Calculated properties

r2SCAN predicts that ZnPdSc in Cmcm has a crystal density of 7.03 g/cc, an energy relative to the most stable decomposition products of -42 meV atom⁻¹, an atomisation energy per atom of 3.94 eV per atom and a DOS at EF of 0.53 per eV per atom.

r2SCAN gives NaZn13-type Co13La an electric field gradient (EFG) Vzz at lanthanum nuclei of 0.00 ×10²¹ V/m².

r2SCAN with HSE06 band edges gives Ni on the vanadium site in brannerite-type V2CdO6 a ZPL of the conduction-band-to-defect transition (initial charge state 0) of 1.85 eV and a classical nonradiative multiphonon (NMP) barrier for electron capture in charge state 0 of 0.01 eV.

r2SCAN gives F hopping between interstitial positions in rock-salt TiN a ΔEm for 3D migration of 1.16 eV.

r2SCAN+rVV10 predicts that Ag5I4Cl in R3m has a mean Bader charge on silver atoms of 0.38 e, a mean Bader charge on iodine atoms of -0.33 e and a mean Bader charge on chlorine atoms of -0.60 e.

r2SCAN predicts that MgGa2Bi in P4/mmm (remark: metallic, and in good metals electrons carry most of the heat) has a ratio of bulk to shear moduli (K/G) of 7.08, a longitudinal wave velocity of 2.84 km/s, a transverse acoustic velocity of 0.98 km/s, an average elastic wave velocity vm of 1.11 km/s, a Debye temperature of 117 K and a glass limit of κ_lat of 0.33 W/m·K.

r2SCAN+rVV10 gives PuHgRbS3 in Cmcm a Nv at 300 K of 9.2e+19 cm^-3, a ΔE to next VB (same spin) of 0.00 eV and an absolute energy difference between the majority- and minority-spin VBMs of 1.59 eV.

r2SCAN+rVV10 gives Pd5V(010) surface in Cmmm (17.1 Å film) a work function Φ of 4.83 eV.